We ran r2SCAN on ordered Ba₀.₅Sr₀.₅MgSn (space group #164) and found that its density of states at the Fermi level is 0.099 per eV per atom.